With r2SCAN, we obtain for tetragonal Pd7MgTe2 (space group I4/mmm) an elastic constant (C11) of 151 GPa, an elastic constant (C12) of 110 GPa, an elastic constant (C13) of 116 GPa, an elastic constant (C33) of 164 GPa, an elastic constant (C44) of 58.2 GPa and an elastic constant (C66) of 48.9 GPa.

With MS-PBEl, we obtain for rhombohedral Fe3VZr2 (space group R-3m) (remark: doubtful) a volume of 14.8 Å³/atom.

Calculations on a Zr substitutional on Y (site 1 of 3) in tetragonal AgY5 (space group P4/mmm) (1-in-20 replacement) with HSE06 yield a density of states within about 0.4 eV of the Fermi level of 1.125 states/eV per atom.

Calculations on a neutral Ir vacancy in Cr5Ir (space group P4/mmm) (24-atom cell, Cr-rich) with PBEsol (remark: doubtful) yield a formation energy of 2.28 eV.

With r2SCAN, we obtain for rhombohedral Zn8AuCa3 (space group R3m) an interband ε2 (3 eV) of 8.3 and an interband ε2 (5 eV) of 4.4.

With PBE0, we obtain for a vacancy of O next to a vacancy of Si in HfSiO4 (space group I41/amd) (remark: the host may rearrange around v_O–v_Si(+1); v_O–v_Si can rearrange into a lower defect) a transition level above valence band (+1/-2) of 2.93 eV.

With r2SCAN+U+rVV10, we obtain for monoclinic AuMnRbCl6 (space group C2) a site moments (Mn) of 4.38 μB.

With r2SCAN, we obtain for monoclinic Cd2P3I (space group C2/c) a rms displacement along one axis at 0 K (Cd) of 0.046 Å, a rms displacement along one axis at 0 K (P) of 0.049 Å and a rms displacement along one axis at 0 K (I) of 0.046 Å.